Computed values

* TaSi2C3 (space group P3m1, no. 156), uniaxially strained by -1% along [0001]: N12 calculated band gap 0.00 eV
* melt-quenched amorphous (Al2O3)0.25(HfO2)0.375(SiO2)0.375: r²SCAN+rVV10 (remark: a learned potential made the glass) harmonic heat capacity (100 K) 0.164 J/(g K), harmonic heat capacity (150 K) 0.260 J/(g K), harmonic heat capacity (200 K) 0.340 J/(g K), harmonic heat capacity (250 K) 0.405 J/(g K), harmonic heat capacity (300 K) 0.456 J/(g K), harmonic heat capacity (400 K) 0.529 J/(g K)
* SrSn2 (space group P-3m1), (11-22) surface: r2SCAN surface energy 0.55 J/m²
* Bi2SiO5 (space group C2/c), at 300 K: r2SCAN lattice thermal conductivity within one 100 nm grain (a) 1.1 W/(m K), lattice thermal conductivity within one 100 nm grain (b) 1.1 W/(m K), lattice thermal conductivity within one 100 nm grain (c) 1.2 W/(m K)
* Al(001)/LiYF4(112): r²SCAN+rVV10 with HSE06 band edges electron barrier 3.40 eV
* Sr2SnSeS3 (space group Ama2, no. 40): r2SCAN (remark: signs depend on the cell's orientation) second-harmonic coefficient (d32) -15.3 pm/V, second-harmonic coefficient (d31) 10.5 pm/V, second-harmonic coefficient (d33) -6.10 pm/V
* monoclinic BaBiO3 (space group C2/m, no. 12), (20-1) surface plane, a half-occupied layer of Bi termination above 2 O, from the bulk band edges: r2SCAN surface ionization energy 3.40 eV
* KNiO2 (potassium nickel oxide) (space group P-1, no. 2), temperature: 300: Boltzmann equation in PET-OMat, on a structure that the potential relaxed and DFT didn't (remark: without scattering by spins) mean lattice thermal conductivity at 300 K by the Boltzmann equation in a learned potential 3.40 W/(m K), mean lattice thermal conductivity with one isotope of each element at 300 K by the Boltzmann equation in a learned potential 3.47 W/(m K)
* Pb(NH3)2Cl2 (space group C2/m, no. 12): HSE06 calculated band gap 4.24 eV
* Ba2MgPt3Sb4 (barium magnesium platinum antimonide) (space group P-4m2, no. 115): r²SCAN+rVV10 states at the Fermi level 0.28 per eV per atom
* InRe7Te8Se8Cl32 (space group P1, no. 1): HSE06+D3 volume 27.3 Å³ per atom
* NaLaC2O6 (space group Pmc21, no. 26), B-for-C substitution (site 1 of 2), substituted fraction x = 1/8: AM05 (remark: doubtful) net spin moment of the cell 0.087 μB, largest spin moment on one atom 0.012 μB